Calculated properties

At the r²SCAN level, a (001)-oriented surface of Sr4AlNbO8 (space group P21/c) (outermost layer AlO, subsurface O, from the bulk band edges) shows a conduction band minimum below the vacuum level of 1.34 eV.